Computed values

We ran r2SCAN+rVV10 with HSE06 band edges on the Si3N4(10-10) (P31c)/KYS2(10-14) (R-3m) interface and found that its barrier height for holes going from the film to the substrate is -0.57 eV and its barrier height for electrons going from the substrate to the film is 2.32 eV.
We ran r2SCAN+rVV10 with HSE06 band edges on the YPtSb(110) (F-43m)/LiI(110) (Fm-3m) interface, lattice match 2 and found that its barrier height for holes going from the film to the substrate is 2.64 eV and its barrier height for electrons going from the substrate to the film is -1.68 eV.
We ran r2SCAN+rVV10 with HSE06 band edges on the CdF2(110) (Fm-3m)/Y6WO12(01-12) (R-3) interface and found that its barrier height for holes going from the film to the substrate is -1.71 eV and its barrier height for electrons going from the substrate to the film is -0.906 eV.
When the SrF2(110) (Fm-3m)/Cu2CdSnS4(001) (I-42m) interface, lattice match 2 is calculated with r2SCAN+rVV10 with HSE06 band edges, the barrier height for holes going from the film to the substrate is -4.16 eV and the barrier height for electrons going from the substrate to the film is 3.84 eV.
When the Cs2Se3(010) (Cmc21)/GaAs(110) (F-43m) interface, lattice match 4 is calculated with r2SCAN+rVV10 with HSE06 band edges, the barrier height for holes going from the film to the substrate is 0.504 eV and the barrier height for electrons going from the substrate to the film is 0.836 eV.
We ran r2SCAN+rVV10 with HSE06 band edges on the InF3(01-12) (R-3c)/MnF2(101) (P42/mnm) interface and found that its barrier height for holes going from the film to the substrate is -3.02 eV and its barrier height for electrons going from the substrate to the film is -1.40 eV.
When the K3OI(100) (Pm-3m)/ZrO2(110) (Fm-3m) interface is calculated with r2SCAN+rVV10 with HSE06 band edges, the barrier height for holes going from the film to the substrate is 0.42 eV and the barrier height for electrons going from the substrate to the film is -2.22 eV.
When the Na2Se(110) (Fm-3m)/Sm2O2Se(01-11) (P-3m1) interface is calculated with r2SCAN+rVV10 with HSE06 band edges (remark: 4f levels left out), the barrier height for holes going from the film to the substrate is -0.414 eV and the barrier height for electrons going from the substrate to the film is -0.438 eV.
We ran r2SCAN+rVV10 with HSE06 band edges on P4/n SrBr2(001) on F-43m ZnS(100) and found that its barrier height for holes going from the film to the substrate is -0.900 eV and its barrier height for electrons going from the substrate to the film is 1.20 eV.
When the CdZnTe2(100) (P-4m2) [zincblende (110)]/CdF2(110) (Fm-3m) interface is calculated with r2SCAN+rVV10 with HSE06 band edges, the barrier height for holes going from the film to the substrate is 4.74 eV and the barrier height for electrons going from the substrate to the film is 1.04 eV.
When the LaYO3(001) (Pnma)/ScNiSb(110) (F-43m) interface is calculated with r2SCAN+rVV10 with HSE06 band edges, the barrier height for holes going from the film to the substrate is -3.04 eV and the barrier height for electrons going from the substrate to the film is 2.95 eV.
We ran r2SCAN+rVV10 with HSE06 band edges on P63mc GaN(10-10) on I-42m Zr3GeO8(001) and found that its barrier height for holes going from the film to the substrate is 2.16 eV and its barrier height for electrons going from the substrate to the film is -0.35 eV.
When the ZnSnP2(110) (I-42d)/CdS(110) (F-43m) interface is calculated with r2SCAN+rVV10 with HSE06 band edges (remark: not checked against measurements), the barrier height for holes going from the film to the substrate is 0.98 eV and the barrier height for electrons going from the substrate to the film is 0.59 eV.
We ran r2SCAN+rVV10 with HSE06 band edges on the SiO2(01-11) (P3221)/InBr(010) (Cmcm) interface and found that its barrier height for holes going from the film to the substrate is -3.97 eV and its barrier height for electrons going from the substrate to the film is 2.59 eV.
We ran r2SCAN+rVV10 with HSE06 band edges on P3121 Se(10-10) on Fm-3m CaF2(111) and found that its barrier height for holes going from the film to the substrate is 4.03 eV and its barrier height for electrons going from the substrate to the film is -3.89 eV.
When P-4m2 AlInAs2(112) [zincblende (110)] on I4mm BaSrTi2O6(100) [perovskite (110)] is calculated with r2SCAN+rVV10 with HSE06 band edges, the barrier height for holes going from the film to the substrate is 3.11 eV and the barrier height for electrons going from the substrate to the film is 1.20 eV.
When the Y2Ti2O7(100) (Fd-3m)/AgSbF6(100) (Ia-3) interface is calculated with r2SCAN+rVV10 with HSE06 band edges, the barrier height for holes going from the film to the substrate is 1.34 eV and the barrier height for electrons going from the substrate to the film is 2.50 eV.
We ran r2SCAN+rVV10 with HSE06 band edges on the CaTe(100) (Fm-3m)/ZnSnSb2(100) (I-42d) interface and found that its barrier height for holes going from the film to the substrate is -0.264 eV and its barrier height for electrons going from the substrate to the film is 1.40 eV.
When P42/nmc HfO2(101) on Cmcm Al2TiO5(010) is calculated with r2SCAN+rVV10 with HSE06 band edges, the barrier height for holes going from the film to the substrate is 0.07 eV and the barrier height for electrons going from the substrate to the film is 1.65 eV.
We ran r2SCAN+rVV10 with HSE06 band edges on the PbF2(110) (Fm-3m)/MoSe2(0001) (P63/mmc) interface and found that its barrier height for holes going from the film to the substrate is -1.69 eV and its barrier height for electrons going from the substrate to the film is 2.34 eV.
When the AlAs(110) (F-43m)/InGaP2(100) (P-4m2) [zincblende (110)] interface, lattice match 2 is calculated with r2SCAN+rVV10 with dielectric-dependent hybrid r2SCAN band edges (remark: not checked against measurements), the barrier height for holes going from the film to the substrate is -0.28 eV and the barrier height for electrons going from the substrate to the film is 0.06 eV.
When the BiOF(001) (P4/nmm)/Al2O3(11-23) (R-3c) interface is calculated with r2SCAN+rVV10 with HSE06 band edges, the barrier height for holes going from the film to the substrate is -0.487 eV and the barrier height for electrons going from the substrate to the film is -4.48 eV.
When Pnna BiNbO4(110) on Fd-3m C(111) is calculated with r2SCAN+rVV10 with HSE06 band edges, the barrier height for holes going from the film to the substrate is -1.22 eV and the barrier height for electrons going from the substrate to the film is -2.39 eV.
We ran r2SCAN+rVV10 with HSE06 band edges on P42/mnm SnO2(100) on Pnma CaSnO3(001) and found that its barrier height for holes going from the film to the substrate is 0.444 eV and its barrier height for electrons going from the substrate to the film is -0.911 eV.